{"compound": "o-LiBH₄", "method": "DFT (r2SCAN)", "hole mass along the b-axis [m_e]": 1.5, "mh* (∥ c) [m_e]": 3.0, "hole eff. mass (a direction) [m_e]": 5.6}
{"compound": "Rh₂RuZrB", "space_group": "No. 123", "method": "hybrid DFT (HSE06)", "density of electronic states g(E) within roughly 0.2 eV on either side of the Fermi level [states/eV per atom]": 0.459}
{"compound": "InSb₂Se", "space_group": "No. 8", "method": "r²SCAN+rVV10", "stiffness coefficient c46 [GPa]": -1.2}
{"compound": "WFeLa₃O₆S₃", "space_group": "No. 176", "method": "DFT (r2SCAN)", "volume per atom [Å^3/atom]": 15}
{"compound": "pyrochlore V₂Lu₂O₇", "space_group": "No. 227", "system": "+1.2% uniaxial strain along [110]", "method": "hybrid DFT (HSE06)", "remark": "doubtful", "calculated E_gap [eV]": 2.0}
{"compound": "Ni₂Sc₃Y", "space_group": "No. 26", "method": "DFT (r2SCAN)", "ε2^inter(3 eV)": 14, "ε2^inter(5 eV)": 5.8}
{"compound": "CaSiTeO₆", "space_group": "No. 188", "method": "r²SCAN+U, scaled to measurement", "r²SCAN+U emission energy Eem of Mn²⁺ [eV]": 2.20}
{"compound": "ordered Ba₀.₅Sr₀.₅RuGe", "space_group": "No. 99", "method": "hybrid DFT (HSE06)", "calculated E_gap [eV]": 0.0}
{"compound": "La4CuAl3O12", "space_group": "P-1", "method": "DFT (r2SCAN)", "maximum local magnetic moment [μ_B]": 1.05, "magnetisation μ0M [T]": 0.00, "lowest energy among non-FM spin configurations, referenced to FM [meV per magnetic atom]": -5}
{"compound": "MgBa₂As₂", "space_group": "No. 36", "system": "substitutional Se impurity at the As site, site 4a at 0 0.44 0.8, in the growth that favours it most", "method": "r²SCAN+rVV10 with HSE06 band edges", "E_form at the VBM (q = +1) [eV]": -0.47, "E_form at the VBM (q = 0) [eV]": 0.97}
{"compound": "Zn₂AuBa₆", "space_group": "No. 12", "method": "DFT (r2SCAN)", "net spin moment with SOC [μB per formula unit]": 0.57}
{"compound": "Zr6IrSn2", "space_group": "P-62m", "method": "DFT (r2SCAN)", "unscreened free-electron (Drude) plasma energy [eV]": 3.73, "lowest principal unscreened plasma frequency [eV]": 2.40, "position of the lowest plasmon resonance [eV]": 16.46, "negative of the ratio of the real to the imaginary part of the permittivity at 633 nm": 0.02, "opaque-surface solar absorptance α_sol [%]": 45, "visible light transmission (VLT) through a 10 nm film [%]": 27}